Compound	Symmetry	Theory	Density [g/cm³]	Mean distance to the closest neighbouring atom [Å]	Length of lattice vector a [Å]	Mean Pd-site bond distance (CN = 8) [Å]
PdV	Pm-3m	DFT-r2SCAN	8.719	2.690	3.106	2.690